Calculated properties

DFT (r2SCAN) predicts that RbNaLiH3 (Imm2) (remark: doubtful: the cell and its end members may not have kept one structure) has an enthalpy of mixing ΔH_mix from the Immm end members RbNa2H3 and RbLi2H3 of 15.69 meV/atom.